crystal, symmetry, system, method, magnetic moment [μ_B/atom]
Ba4CaIr3O12, C2/m, -, r2SCAN meta-GGA, 0.00
Mn4Pt2ZnCu, C222, -, r2SCAN meta-GGA, 0.01
CoSnO3 (cobalt metastannate), R-3, -1% strain applied along the [0001] axis, r2SCAN meta-GGA, 0.60
Hg2BeTe3, Cc, -, r²SCANh, 0.00
AgF2 (silver difluoride), Immm, -, r²SCAN+rVV10, 0.00
SrCuCrTe3, P21/m, -, r²SCAN+rVV10, 0.00
Cu3CdPd12S7, R3m, -, r2SCAN meta-GGA, 0.00
MnFeF4, Pnc2, -, r²SCAN+U, 0.00
Sr2TiTaO6, P21/c, -, r²SCAN+U, 0.00
CaNiAsN, P4/nmm, -, r2SCAN meta-GGA, 0.00
CuGaGe2P4, Pc, -, r²SCAN+rVV10, 0.00
Ba4Al3TiO4(PO4)4F4, P-1, -, r2SCAN meta-GGA, 0.03
Cu2NpCl6, P21/c, -, r²SCAN+rVV10, 0.33
NdIrSb, I41md, -, PBEsol+SOC, 1.03
Cs4NpCl7, C2/m, -, r²SCAN+rVV10, 0.00
SrNi, P63/mmc, -, r²SCAN+rVV10, 0.00
Ca2MnWO6, P21/c, -, r2SCAN meta-GGA, 0.50
MnFe4Ga, P-1, -, r2SCAN meta-GGA, 2.31
FePt6Pd, P4/mmm, -, WC, 0.56
AlW(BO3)2, R-3, -, r²SCAN+U, 0.00
Li2Ni3Zn4, P-3m1, -, r2SCAN meta-GGA, 0.00
Cs2VBr4F2, C2/m, -, r²SCAN+U+rVV10, 0.00
full-Heusler Fe2NbGa, -, -, r2SCAN meta-GGA, 0.00
SbNOF6, P21, -, r²SCAN+rVV10, 0.00
HgPd2Te6, R-3, -, r²SCAN+rVV10, 0.00
Ba3Ti2O6, I4/mmm, -, r2SCAN meta-GGA, 0.00
YFe2O6, P-31m, -, DFT-LDA, 0.55
CoVWN4, P4122, -, r2SCAN meta-GGA, 0.29
MnPd3Ni4, I4/mmm, -, WC, 0.85
Fe14CoNi, I4/mmm, -, DFT (PBEsol), 2.22
In3SbS4, C2/m, -, r²SCAN+rVV10, 0.00
FrAgPuS3, Cmcm, -, r²SCAN+rVV10, 0.67